Simulation summary

orthorhombic Ga₅P₃Se₃ [Pmc2₁] / r2SCAN+rVV10, harmonic / r2SCAN ratio of the top to the bottom of the first phonon gap (1 if gapless) 1.03 / r2SCAN ZPE 39.1 meV/atom / phonon entropy at 298 K calculated with r2SCAN 332 J/(mol K)
Al4SnS7 [Pmn21] / DFT-r2SCAN / phonon entropy S_ph(50 K) 34 J/(mol K) / phonon entropy S_ph(100 K) 100 J/(mol K) / phonon entropy S_ph(200 K) 222 J/(mol K) / phonon entropy S_ph(298 K) 317 J/(mol K) / phonon entropy S_ph(600 K) 508 J/(mol K) / phonon entropy S_ph(1000 K) 656 J/(mol K)
ZrO [C2/m] / a learned potential, harmonic, at constant volume, without any electrons' part, on a structure that the potential relaxed and DFT didn't / harmonic phonon heat capacity at 298 K calculated with a machine-learned potential 40.8 J/(mol K)
cubic ZrGa₃ [Pm3̄m] / DFT-r2SCAN / distance to the convex hull 40 meV/atom / cohesion energy 4.03 eV per atom / DOS at the Fermi level 0.36 per eV per atom / Sommerfeld constant without mass enhancement 3.40 mJ/(mol K²) / D_calc 7.29 g/cm³; vs expt.: ZrGa3 (tetragonal, I4/mmm): Sommerfeld coefficient 2.5 mJ/(mol K²)